DD-RSH-CAM predicts that a lithium-for-strontium substitution in strontium tin oxide SrSnO₃ [Imma, #74] (remark: The perfect crystal gains by a distortion that a defect or a carrier set off in another calculation, so it is probably unstable at 0 K, and these numbers are for the undistorted form) has a photoluminescence linewidth at room temperature for recombination of a conduction-band electron with the defect in charge state 0 of 0.70 eV.
r²SCAN with HSE06 band edges gives Yb on In's site in InNbO4 [P2/c] a spectral width of the emission at room temperature (h⁺ capture, initial q = -1) of 0.47 eV.
r²SCAN with HSE06 band edges predicts that a sodium-for-calcium substitution in Ca₄P₆O₁₉ [P1̄, #2] (atomic position 2i: 0.19, 0.01, 0.63) (remark: further charges may be stable) has a photoluminescence linewidth at room temperature for recombination of a conduction-band electron with the defect in charge state 0 of 0.98 eV.
r²SCAN with HSE06 band edges predicts that an oxygen-for-phosphorus substitution in zinc tin phosphide ZnSnP₁₄ [Pnma, #62] (8d site (0.14, 0.05, 0.12)) has a spectral width of the emission at room temperature (h⁺ capture, initial q = -1) of 0.40 eV.
r²SCAN with HSE06 band edges gives a chromium-for-zinc substitution in ZnCN₂ [I4̄2d, #122] a photoluminescence linewidth at room temperature for recombination of a conduction-band electron with the defect in charge state +1 of 0.65 eV.
r²SCAN with HSE06 band edges predicts that a lithium self-interstitial in lithium niobium oxide Li₈Nb₂O₉ [P1̄, #2] (remark: further charges may be stable) has a spectral width of the emission at room temperature (h⁺ capture, initial q = 0) of 0.69 eV.
r²SCAN with HSE06 band edges predicts that a missing strontium atom in Sr₂MgTeO₆ [C2/m, #12] has a photoluminescence linewidth at room temperature for recombination of a conduction-band electron with the defect in charge state -1 of 0.68 eV.
r²SCAN with HSE06 band edges predicts that a samarium-for-copper substitution in Cu₃Ga₃SiSe₈ [P4̄, #81] (crystallographic site 1a located at 0, 0, 0) (remark: further charges may be stable) has a spectral width of the emission at room temperature (h⁺ capture, initial q = 0) of 0.40 eV.
r²SCAN with HSE06 band edges predicts that a carbon-for-oxygen substitution in thortveitite-type Mg₂P₂O₇ (crystallographic site 2c, frac. coords. [0, 0, 0.5]) has a spectral width of the emission at room temperature (h⁺ capture, initial q = -2) of 0.83 eV.
r²SCAN with HSE06 band edges predicts that an oxygen-for-fluorine substitution in barium zirconium fluoride BaZrF₆ [Cmme, #67] (Wyckoff site 8m, x = 0, y = 0.07, z = 0.16) (remark: further charges may be stable) has a photoluminescence linewidth at room temperature for recombination of a conduction-band electron with the defect in charge state 0 of 0.92 eV.
r²SCAN with HSE06 band edges predicts that N on O's site in BiVO4 [Pbcn] (site 8d at 0.15 0.31 0.04) has a photoluminescence linewidth at room temperature for recombination of a conduction-band electron with the defect in charge state 0 of 0.68 eV.
r²SCAN with HSE06 band edges predicts that a missing oxygen atom in monoclinic double perovskite Sr₂CaMoO₆ (4e site (0.36, 0.23, 0.05)) (remark: further charges may be stable) has a spectral width of the emission at room temperature (h⁺ capture, initial q = +1) of 0.63 eV.